First-principles data

r2SCAN+rVV10 predicts that Rb2Sc2Te3S in #160 has a cell volume (hexagonal axes) of 742.6 Å³ and a number of atoms in the cell of 24.